Simulation summary

La2ZnPdO6 (P21/c), Zr substitutional on La, assuming phase equilibrium with the bulk decomposition products | r2SCAN with HSE06 band edges (remark: further charges may be stable) | defect formation energy at mid-gap: 1.71 eV
zinc diselenite (Pbcn), O self-interstitial, assuming phase equilibrium with the bulk decomposition products | r2SCAN with HSE06 band edges (remark: further charges may be stable) | defect formation energy at mid-gap: 2.34 eV